[r2SCAN+U] Rb4Cu3HgF12 in Im-3m: Bader partial charge averaged over Rb sites = 0.91 e, Bader partial charge averaged over Cu sites = 1.45 e, Bader partial charge averaged over Hg sites = 1.35 e, Bader partial charge averaged over F sites = -0.78 e
[r2SCAN+rVV10] SrZn2Sb2 in Amm2: Bader partial charge averaged over Sr sites = 1.42 e, Bader partial charge averaged over Zn sites = 0.34 e, Bader partial charge averaged over Sb sites = -1.05 e
[r2SCAN+rVV10] TlInZrCl6 in P-31c: Bader partial charge averaged over Tl sites = 0.80 e, Bader partial charge averaged over In sites = 0.86 e, Bader partial charge averaged over Zr sites = 2.44 e, Bader partial charge averaged over Cl sites = -0.68 e
[r2SCAN+rVV10] C11H10MoNO4Pt in P-1: Bader partial charge averaged over N sites = -1.28 e, Bader partial charge averaged over H sites = 0.07 e, Bader partial charge averaged over Mo sites = 1.41 e, Bader partial charge averaged over Pt sites = -0.03 e, Bader partial charge averaged over C sites = 0.36 e, Bader partial charge averaged over O sites = -1.20 e
[DFT-r2SCAN] Ca5Bi6O8Br12 in Immm: Bader partial charge averaged over Ca sites = 1.58 e, Bader partial charge averaged over Bi sites = 1.88 e, Bader partial charge averaged over O sites = -1.27 e, Bader partial charge averaged over Br sites = -0.75 e
[DFT-r2SCAN] ScRuAl4 in Pmma: Bader partial charge averaged over Sc sites = 1.50 e, Bader partial charge averaged over Ru sites = -4.94 e, Bader partial charge averaged over Al sites = 0.86 e
[DFT-r2SCAN] ZrPt5Sb in P4/mmm: Bader partial charge averaged over Zr sites = 1.98 e, Bader partial charge averaged over Pt sites = -0.57 e, Bader partial charge averaged over Sb sites = 0.86 e
[DFT-r2SCAN] V4CrNi in P4/mmm: Bader partial charge averaged over V sites = 0.39 e, Bader partial charge averaged over Cr sites = -0.46 e, Bader partial charge averaged over Ni sites = -1.08 e
[DFT-r2SCAN] MgCuZn in P-4m2: Bader partial charge averaged over Mg sites = 1.55 e, Bader partial charge averaged over Cu sites = -0.84 e, Bader partial charge averaged over Zn sites = -0.71 e
[r2SCAN+rVV10] BaHgSnS4 in Ama2: Bader partial charge averaged over Ba sites = 1.54 e, Bader partial charge averaged over Hg sites = 0.59 e, Bader partial charge averaged over Sn sites = 1.60 e, Bader partial charge averaged over S sites = -0.93 e
[DFT-r2SCAN] Y4Ru2Au in R-3m: Bader partial charge averaged over Y sites = 1.48 e, Bader partial charge averaged over Ru sites = -2.19 e, Bader partial charge averaged over Au sites = -1.55 e
[r2SCAN+U] Mg30CoAlO32 in P4/mmm: Bader partial charge averaged over Mg sites = 1.74 e, Bader partial charge averaged over Co sites = 0.69 e, Bader partial charge averaged over Al sites = 2.58 e, Bader partial charge averaged over O sites = -1.74 e
[DFT-r2SCAN] Hf2RuIn in P4/mmm: Bader partial charge averaged over Hf sites = 1.26 e, Bader partial charge averaged over Ru sites = -1.68 e, Bader partial charge averaged over In sites = -0.84 e
[DFT-r2SCAN] HfTaCo2H6 in Amm2: Bader partial charge averaged over Hf sites = 1.88 e, Bader partial charge averaged over Ta sites = 1.65 e, Bader partial charge averaged over Co sites = -0.24 e, Bader partial charge averaged over H sites = -0.51 e
[DFT-r2SCAN] TiV3N4 in Pm-3m: Bader partial charge averaged over Ti sites = 1.94 e, Bader partial charge averaged over V sites = 1.67 e, Bader partial charge averaged over N sites = -1.74 e
[DFT-r2SCAN] Ba3SrAg in P2_1/m: Bader partial charge averaged over Ba sites = 0.64 e, Bader partial charge averaged over Sr sites = 0.03 e, Bader partial charge averaged over Ag sites = -1.86 e
[DFT-r2SCAN] SrMg3Ga in P21/m: Bader partial charge averaged over Sr sites = 1.22 e, Bader partial charge averaged over Mg sites = 0.71 e, Bader partial charge averaged over Ga sites = -3.35 e
[DFT-r2SCAN] SrAgGa in P-6m2: Bader partial charge averaged over Sr sites = 1.38 e, Bader partial charge averaged over Ag sites = -0.82 e, Bader partial charge averaged over Ga sites = -0.55 e
[DFT-r2SCAN] Ag4TeS in Imma: Bader partial charge averaged over Ag sites = 0.29 e, Bader partial charge averaged over Te sites = -0.39 e, Bader partial charge averaged over S sites = -0.78 e
[r2SCAN+rVV10] ZrCl in R-3m: Bader partial charge averaged over Zr sites = 0.73 e, Bader partial charge averaged over Cl sites = -0.73 e
[DFT-r2SCAN] Hf3Pd4Ge2Si2 in Immm: Bader partial charge averaged over Hf sites = 1.67 e, Bader partial charge averaged over Pd sites = -0.87 e, Bader partial charge averaged over Ge sites = -0.96 e, Bader partial charge averaged over Si sites = 0.19 e
[DFT-r2SCAN] Sc3Ru2Si4 in C2/m: Bader partial charge averaged over Sc sites = 1.58 e, Bader partial charge averaged over Ru sites = -1.45 e, Bader partial charge averaged over Si sites = -0.46 e
[DFT-r2SCAN] SrZnAs2 in I4/mmm: Bader partial charge averaged over Sr sites = 1.42 e, Bader partial charge averaged over Zn sites = 0.50 e, Bader partial charge averaged over As sites = -0.96 e
[DFT-r2SCAN] Na2CdHfO4 in P2/m: Bader partial charge averaged over Na sites = 0.87 e, Bader partial charge averaged over Cd sites = 1.23 e, Bader partial charge averaged over Hf sites = 2.65 e, Bader partial charge averaged over O sites = -1.40 e